First-principles data

rhombohedral In$_2$CeCsBr$_6$ [No. 146] by r²SCAN+U shifted to the HSE06 gap -> RI at 589 nm (polarization ⊥ c) 1.86, refractive index at 589 nm for light polarized along c 1.84